1. MgTi2H6 (space group Immm): r²SCAN conventional cell volume (Z = 2) 136.1 Å³, volume per atom 7.560 Å³
2. Cs2OsO2F4 (space group C2/m, No. 12): LDA unit cell volume (18 atoms) 299.7 Å³, volume per atom 16.65 Å³